With G0W0@HSE06, we obtain for Cs2 H6 Si1 in No. 225 (start: HSE06) a minimum direct G0W0 band gap (HSE06 starting point) of 5.47 eV and a difference between the lowest direct and fundamental band gaps (E<sub>dir</sub> − E<sub>g</sub>) from G₀W₀ on top of HSE06 of 0.36 eV.
With G0W0@HSE06, we obtain for Cl6 K3 N1 in No. 12 (start: HSE06) a minimum direct G0W0 band gap (HSE06 starting point) of 5.87 eV and a difference between the lowest direct and fundamental band gaps (E<sub>dir</sub> − E<sub>g</sub>) from G₀W₀ on top of HSE06 of 0.00 eV.
Calculations on cubic Mg<sub>2</sub>Ge (start: HSE06) with G0W0@HSE06 yield a minimum direct G0W0 band gap (HSE06 starting point) of 1.96 eV and a difference between the lowest direct and fundamental band gaps (E<sub>dir</sub> − E<sub>g</sub>) from G₀W₀ on top of HSE06 of 1.14 eV. As measured, it has a smallest direct gap of 1.64 eV.
With G0W0@HSE06, we obtain for K2 O3 Rb2 in No. 12 a minimum direct G0W0 band gap (HSE06 starting point) of 4.36 eV and a difference between the lowest direct and fundamental band gaps (E<sub>dir</sub> − E<sub>g</sub>) from G₀W₀ on top of HSE06 of 0.27 eV.
Calculations on Si in P41212 (start: HSE06) with G0W0@HSE06 yield a minimum direct G0W0 band gap (HSE06 starting point) of 2.44 eV and a difference between the lowest direct and fundamental band gaps (E<sub>dir</sub> − E<sub>g</sub>) from G₀W₀ on top of HSE06 of 0.44 eV. In experiments on Si (diamond, Fd-3m), the smallest direct gap is 3.4 eV (approximate).
Calculations on Cl6 K2 Ni1 in No. 225 (start: HSE06) with G0W0@HSE06 yield a minimum direct G0W0 band gap (HSE06 starting point) of 3.01 eV and a difference between the lowest direct and fundamental band gaps (E<sub>dir</sub> − E<sub>g</sub>) from G₀W₀ on top of HSE06 of 0.03 eV.
Calculations on As2 Br2 K4 O7 in No. 5 with G0W0@HSE06 yield a minimum direct G0W0 band gap (HSE06 starting point) of 4.91 eV and a difference between the lowest direct and fundamental band gaps (E<sub>dir</sub> − E<sub>g</sub>) from G₀W₀ on top of HSE06 of 0.06 eV.
Calculations on H7 La2 Mn1 in No. 166 (start: HSE06) with G0W0@HSE06 yield a minimum direct G0W0 band gap (HSE06 starting point) of 2.18 eV and a difference between the lowest direct and fundamental band gaps (E<sub>dir</sub> − E<sub>g</sub>) from G₀W₀ on top of HSE06 of 0.21 eV.
With G0W0@HSE06, we obtain for Ca2As in I4/mmm (start: HSE06) a minimum direct G0W0 band gap (HSE06 starting point) of 0.90 eV and a difference between the lowest direct and fundamental band gaps (E<sub>dir</sub> − E<sub>g</sub>) from G₀W₀ on top of HSE06 of 0.05 eV.
Calculations on F4 K1 Na1 Pd1 in No. 47 with G0W0@HSE06 yield a minimum direct G0W0 band gap (HSE06 starting point) of 5.65 eV and a difference between the lowest direct and fundamental band gaps (E<sub>dir</sub> − E<sub>g</sub>) from G₀W₀ on top of HSE06 of 0.18 eV.